## Mg5Au2Zn (Pbam)
r2SCAN results
unscreened plasma frequency: 6.18 eV
rms Fermi velocity ⟨v_F²⟩^(1/2): 9.48 ×10⁵ m/s
λ × ρ_0: 12.9 ×10⁻¹⁶ Ω m²
lowest plasma frequency ω_p: 5.93 eV
Drude plasma energy (maximum over directions): 6.58 eV
ρλ product along the best axis: 11.6 ×10⁻¹⁶ Ω m²